crystal, symmetry, theory, result
Na7LiSe4, "P-43m, no. 215", DFT (PBE), unit cell volume 309.0 Å³; number of formula units Z 1; volume per atom 25.75 Å³
LuMo2Si2, I4/mmm, DFT (PBE), unit cell volume 172.5 Å³; number of atoms in the cell 10; volume per atom 17.25 Å³